{"formula": "amorphous Ge19As14Te32.2Se34.8", "xc": "a learned potential", "mass density ρm [g/cm^3]": 4.661, "number density n [atoms/nm³]": 30.235, "mean coordination number ⟨r⟩": 2.562}
{"formula": "Al2SiSe", "sg": "I-42d, tetragonal", "xc": "r2SCAN", "D_calc [g/cm^3]": 2.85, "energy relative to the most stable decomposition products [meV/atom]": 71, "cohesive energy Ec [eV atom⁻¹]": 3.96}
{"formula": "Cs5AsS4F2", "sg": "Amm2, orthorhombic", "xc": "r2SCAN+rVV10", "D_calc [g/cm^3]": 3.60, "energy relative to the most stable decomposition products [meV/atom]": 83, "cohesive energy Ec [eV atom⁻¹]": 3.38}
{"formula": "CdBiAs", "sg": "P1, triclinic", "xc": "r2SCAN+rVV10", "D_calc [g/cm^3]": 8.02, "energy relative to the most stable decomposition products [meV/atom]": 157, "cohesive energy Ec [eV atom⁻¹]": 2.24, "N(EF) [per eV per atom]": 0.28}